DFT results

Calculations on CaTiSiO5 (space group C2/c) (at 300 K) with DFT-r2SCAN yield a 3rd-order/2nd-order force ratio in percent for thermal displacements with classical statistics of 14, a percent of heat-carrying phonon scattering due to four-phonon processes of 14 and a percentage of lattice thermal conductivity from wave-like tunnelling of 23.
Calculations on Al4TiO8 (space group C2/m) (at 600 K) with DFT-r2SCAN yield a 3rd-order/2nd-order force ratio in percent for thermal displacements with classical statistics of 18, a percent of heat-carrying phonon scattering due to four-phonon processes of 11 and a percentage of lattice thermal conductivity from wave-like tunnelling of 13.
Calculations on KNpN2 (space group C2/m, #12) (at T = 600 K) with DFT-r2SCAN yield a 3rd-order/2nd-order force ratio in percent for thermal displacements with classical statistics of 22, a percent of heat-carrying phonon scattering due to four-phonon processes of 13 and a percentage of lattice thermal conductivity from wave-like tunnelling of 4.
With r2SCAN+rVV10, we obtain for SrCaMgAsP (space group Cmc21) (at 300 K) a 3rd-order/2nd-order force ratio in percent for thermal displacements with classical statistics of 17, a percent of heat-carrying phonon scattering due to four-phonon processes of 9 and a percentage of lattice thermal conductivity from wave-like tunnelling of 4.
With DFT-r2SCAN, we obtain for fluoborite (Mg3(BO3)F3) (at T = 300 K) a 3rd-order/2nd-order force ratio in percent for thermal displacements with classical statistics of 15, a percent of heat-carrying phonon scattering due to four-phonon processes of 6 and a percentage of lattice thermal conductivity from wave-like tunnelling of 4.
Calculations on GaRhSe3 (space group Pnma, #62) (at T = 300 K) with r2SCAN+rVV10 yield a 3rd-order/2nd-order force ratio in percent for thermal displacements with classical statistics of 16, a percent of heat-carrying phonon scattering due to four-phonon processes of 5 and a percentage of lattice thermal conductivity from wave-like tunnelling of 1.
With DFT-r2SCAN, we obtain for delafossite CuScO2 (space group R-3m, #166) (at T = 300 K) a 3rd-order/2nd-order force ratio in percent for thermal displacements with classical statistics of 19, a percent of heat-carrying phonon scattering due to four-phonon processes of 17 and a percentage of lattice thermal conductivity from wave-like tunnelling of 1.
With DFT-r2SCAN, we obtain for Be2C (space group Fm-3m) (at 300 K) a 3rd-order/2nd-order force ratio in percent for thermal displacements with classical statistics of 13, a percent of heat-carrying phonon scattering due to four-phonon processes of 8 and a percentage of lattice thermal conductivity from wave-like tunnelling of 1.